Calculated properties

1. SrAg₃As₂ in No. 12: r²SCAN unscreened free-carrier plasma energy ħω_p 2.36 eV, minimum Drude plasma frequency over polarization directions 1.51 eV, lowest plasmon excitation energy 12.61 eV, solar absorptance α_s (opaque) 59 %, fraction of daylight transmitted by a 10-nm-thick film 32 %, energy width ΔE of the hyperbolic window 0.00 eV
2. Cs₅CrCl₈ in No. 65: r2SCAN+U+rVV10 magnetization 0.058 T